First-principles data

monoclinic NiPdSi2 (No. 11) | PET-OMat-S (machine-learned potential) | unit-cell volume (8 atoms) 109.2 Å³ | volume per atom 13.64 Å³
ZrTaRu2Sb2 (I-42d) | DFT (PBE) | unit-cell volume (24 atoms) 491.8 Å³
tetragonal AcBaH4 (No. 123) | DFT (r2SCAN) | unit-cell volume (6 atoms) 113.0 Å³
orthorhombic GeSc2Se2Te2 (No. 44) | PET-OMAD-S (machine-learned potential) | unit-cell volume (14 atoms) 356.0 Å³
orthorhombic Ba3S4Sn (No. 25) | HSE12s+SOC | unit-cell volume (Z = 1) 249.3 Å³ | volume per atom 31.16 Å³
monoclinic diphosphorus triselenide (No. 14) | HSE06+D3 | unit-cell volume 459.4 Å³ | number of formula units Z 4
2H-tantalum(IV) sulfide (No. 194) | optB88-vdW | unit-cell volume 117.4 Å³ | number of atoms in the cell 6
YIr2PdB (P4/mmm) | DFT (r2SCAN) | unit-cell volume 75.35 Å³ | number of atoms in the cell 5 | volume per atom 15.07 Å³